Simulation summary

When rocksalt-derived Mg₂NbN₃ [C2/m, No. 12] is calculated with DFT-HSE06, the calculated band gap Eg is 1.78 eV. We ran DFT-HSE06 on CuBeAsO₄ [I-4, No. 82] and found that its calculated band gap Eg is 2.24 eV. When Cs2CdSnTe4 [I-42m] is calculated with DFT-HSE06, the calculated band gap Eg is 1.60 eV. We ran DFT-HSE06 on VCrAl [C2/m, No. 12] and found that its calculated band gap Eg is 0.62 eV. We ran r²SCAN+rVV10 on Ba₃TaAs₃O [Pnma, No. 62] and found that its calculated band gap Eg is 1.33 eV. When Ag₂InGaTe₂Se₂ [C2, No. 5] is calculated with DFT-HSE06, the calculated band gap Eg is 1.14 eV. When BaSrTi₂O₆ [P4/mmm, No. 123] is calculated with GW (G0W0@r²SCAN), the calculated band gap Eg is 3.46 eV. In the lab, Ba0.5Sr0.5TiO3 (alloy, Pm-3m) shows an optical gap of 3.05 eV (film, spin-coated at 5500 rpm on Si, annealed at 850 C, Tauc plot from reflectance). We ran DFT-HSE06 on B₂NP [P-4m2, No. 115] and found that its calculated band gap Eg is 2.10 eV. When SnBr₃ [C2/m, No. 12] is calculated with HSE06+D3, the calculated band gap Eg is 3.24 eV. When Al₂PSb [Pmc2₁, No. 26] is calculated with PBE0, the calculated band gap Eg is 2.11 eV. We ran DFT-PBEsol on Ag2GaSbSe4 [Cmme] (on the lattice of Ag2InSbSe4) and found that its calculated band gap Eg is 0.00 eV. When ScGa(BO₃)₂ [R-3, No. 148] is calculated with DFT-HSE06, the calculated band gap Eg is 6.51 eV.